{"formula": "rock-salt silver(I) bromide", "case": "holes in the valence band", "xc": "HSE06+SOC", "Seebeck coefficient S at T = 900 K and doping concentration 1e+18 cm⁻³ [μV K⁻¹]": 814, "Seebeck coefficient S at T = 900 K and doping concentration 1e+19 cm⁻³ [μV K⁻¹]": 616, "Seebeck coefficient S at T = 900 K and doping concentration 1e+20 cm⁻³ [μV K⁻¹]": 419, "Seebeck coefficient S at T = 900 K and doping concentration 1e+21 cm⁻³ [μV K⁻¹]": 231}
{"formula": "IrCoTi2As2", "sg": "Pm, No. 6", "xc": "r²SCAN shifted to the HSE06 gap", "long-wavelength refractive index": 4.00, "electronic part of the relative permittivity (εel)": 16.0, "index of refraction at 589 nm": 5.08, "long-wavelength birefringence": 0.029, "birefringence at a wavelength of 589 nm": 0.020, "direct absorption edge (α = 1 μm⁻¹) [eV]": 2.04}
{"formula": "MoNbSr2O6", "sg": "Fm-3m, No. 225", "xc": "r²SCAN+U", "average Sr Bader charge [e]": 1.65, "average Nb Bader charge [e]": 2.81, "average Mo Bader charge [e]": 2.03, "average O Bader charge [e]": -1.36}
{"formula": "GaMg2", "sg": "P-62m, No. 189", "xc": "r²SCAN+rVV10", "remark": "doubtful: it includes the strain energy of another functional's geometry", "E − E(P-62c) [meV/atom]": -3.74}
{"formula": "ordered Bi2Te0.5S2.5", "sg": "C2/m, No. 12", "case": "negative charge carriers (e⁻)", "xc": "r²SCAN+SOC", "remark": "The undoped crystal's own electrons and holes change the coefficient by 10 μV/K or more up to 10¹⁸ per cm³ at 300 K, up to 10¹⁹ at 600 K and up to 10²⁰ at 900 K, and the second set's often at heavier doping and lower temperature too. Those values hang on the gap, and on giving electrons and holes the same relaxation time. r2SCAN usually makes a gap too narrow. HSE06 gives these bands a gap of 0.33 eV", "maximum PF/τ at 900 K with a Seebeck coefficient of at least 100 μV/K in magnitude [×10¹⁰ W/(m K² s)]": 32}
{"formula": "Fm-3m NaF(100) on P4/nmm NdOCl(001)", "xc": "r²SCAN+rVV10", "work of separation W_sep [J m-2]": 0.193, "minimum distance across the interface d_min [Å]": 2.96, "dipole-induced potential shift at the interface [eV]": -0.0260}
{"formula": "U2KSe6", "sg": "Immm, No. 71", "case": "(001) facet, half a layer of K termination above 2 Se", "xc": "r²SCAN+rVV10", "m_loc of the uppermost U sites [μ_B]": 1.99}
{"formula": "Hg2CaO3", "sg": "P-1, No. 2", "xc": "r2SCAN", "calculated density [g/cm³]": 7.98, "E_hull (compound itself excluded from the hull) [meV/atom]": 28, "cohesive energy [eV atom⁻¹]": 3.31}
{"formula": "Al2PtAcGe", "sg": "I4mm, No. 107", "xc": "r2SCAN", "mean Bader basin volume V_Bader of Ac [Å3]": 24.5, "mean Bader basin volume V_Bader of Pt [Å3]": 34.7, "mean Bader basin volume V_Bader of Al [Å3]": 9.5, "mean Bader basin volume V_Bader of Ge [Å3]": 26.7}
{"formula": "TiCr2AlC2", "sg": "P63/mmc", "xc": "r2SCAN", "average Ti Bader charge [e]": 1.73, "average Cr Bader charge [e]": 0.74, "average Al Bader charge [e]": 0.11, "average C Bader charge [e]": -1.66}
{"formula": "γ-magnesium dihydride", "case": "uniaxially strained by +1.6% along [010]", "xc": "LDA", "calculated E_gap [eV]": 3.37}
{"formula": "Rb2Si3B2O10", "sg": "Fdd2, No. 43", "xc": "r2SCAN", "Rb-site Vzz [×10²¹ V/m²]": 2.34, "EFG asymmetry parameter η at the Rb site": 0.77, "abs(CQ) for Rb [MHz]": 7.55, "highest ν_NQR(Rb) [MHz]": 4.13, "B-site Vzz [×10²¹ V/m²]": -0.114, "EFG asymmetry parameter η at the B site": 0.55}